Simulation summary

PET-OMAD-S (machine-learned potential) predicts that ordered Ag2CdSiSe0.5S0.5Te3 (space group P1) has a volume of 28.6 Å³ per atom.

r2SCAN+U+rVV10 gives PbMnVCl6 (space group P-31c) a formation energy of -1.52 eV per atom.

r2SCAN+rVV10 predicts that PtRhSe4 (space group P2/m) has a resistivity times mean free path along worst axis of 33.5 ×10⁻¹⁶ Ω m².

GW (G0W0 from HSE06) gives ordered In0.6Al0.4P0.6Sb0.4 (space group Imm2) a calculated smallest direct gap of 1.337 eV.